Simulation summary

[r2SCAN meta-GGA] AlReO4 (P2/c): unit-cell volume = 114.2 Å³, number of atoms in the cell = 12
[PET-OMat-S (machine-learned potential)] orthorhombic AlY2N3 (Immm): unit-cell volume = 154.4 Å³, number of formula units Z = 2
[r2SCAN meta-GGA] wolframite indium tantalate (P2/c): unit-cell volume (12 atoms) = 145.3 Å³
[r2SCAN meta-GGA] Ti3Nb (Amm2): unit-cell volume (Z = 2) = 140.2 Å³